Y4C7 (space group P21/c) was studied in r²SCAN with spin–orbit coupling (remark: The undoped crystal's own electrons and holes change the coefficient by 10 μV/K or more up to 10¹⁹ per cm³ at 900 K, and the second set's often at heavier doping and lower temperature too. Those values hang on the gap, and on giving electrons and holes the same relaxation time. r2SCAN usually makes a gap too narrow. HSE06 gives these bands a gap of 1.19 eV), where its intrinsic electrical conductivity divided by the relaxation time at 600 K equals 0.0021 ×10¹⁸ per Ω m s and its intrinsic electrical conductivity divided by the relaxation time at 900 K equals 0.058 ×10¹⁸ per Ω m s.